{"formula": "zircon-type CaCrO4", "case": "calcium vacancy (V_Ca)", "xc": "r2SCAN with HSE06 band edges", "unpaired electrons (charge +2)": 0.00, "unpaired electrons (charge +1)": 1, "unpaired electrons (charge 0)": 0.00, "unpaired electrons (charge -1)": 1, "unpaired electrons (charge -2)": 0.00}